DFT results

Calculations on a Zn vacancy defect (VZn) in MgZn2S3 (space group Imm2, No. 44) with r2SCAN with HSE06 band edges (remark: further charges may be stable) yield a transition level (2+/0) above E_v of 0.79 eV, a transition level (2+/0) below E_c of 2.91 eV, a double acceptor level (-/2-) above E_v of 1.66 eV and a double acceptor level (-/2-) below E_c of 2.04 eV.
With SevenNet-l3i5+D3(BJ) (machine-learned potential), we obtain for Cd2Sn2As2BiSb (space group C2, No. 5) (+2.4% strain along the [100] axis, no transverse cell relaxation) a strain energy E_s of 2.946 meV per atom and an axial stress under uniaxial loading (tensile positive) of 1.226 GPa.
Calculations on Hf3Mg2 (space group R-3m) with HSE06 yield a computed E_g of 0.0 eV.
Calculations on Pt2Fe5Pd (space group I4/mmm, No. 139) with PET-OMat-S (machine-learned potential) yield a volume per atom of 13 Å^3/atom.